{"compound": "Hf2S6SeTeZr2", "space_group": "Cm, no. 8", "method": "rev-vdW-DF2", "volume of the conventional unit cell (24 atoms) [Å³]": 569.9}